Computed values

Within r2SCAN+U, WCuBa2O6 (C2, monoclinic) is found to have a cell volume V of 559.6 Å³, a number of atoms in the cell of 40 and a volume per atom of 13.99 Å³.
Within r2SCAN+SOC, WBaF6 (R-3m, rhombohedral) (remark: doubtful: a missing or small moment may come from starting with too little spin, or none) is found to have a unit cell volume (hexagonal axes) of 357.6 Å³ and a number of formula units Z of 3.
L21 InAu2Er was studied in DFT-PBEsol, where its unit cell volume (Z = 4) equals 320.0 Å³.
Within rev-vdW-DF2, WTaSe4 (P-3m1, trigonal) is found to have a conventional cell volume of 256.1 Å³ and a number of atoms in the cell of 12.
Within r2SCAN+rVV10, La4O4ICl3 (P4mm, tetragonal) is found to have a cell volume V of 251.9 Å³, a number of atoms in the cell of 12 and a volume per atom of 20.99 Å³.
MgO (magnesia) (Fm-3m, cubic) was studied in PBEsol+D3(BJ), where its cell volume (8 atoms) equals 74.17 Å³ and its volume per atom equals 9.272 Å³.
Within DFT-r2SCAN, MgPbO3 (R3c, rhombohedral) is found to have a volume of the unit cell (hexagonal axes, 30 atoms) of 361.8 Å³ and a volume per atom of 12.06 Å³.
Within PET-OMat-S (machine-learned potential), Ba4AsBr2Cl3 (Imm2, orthorhombic) is found to have a cell volume of 793.0 Å³ and a number of atoms in the cell of 20.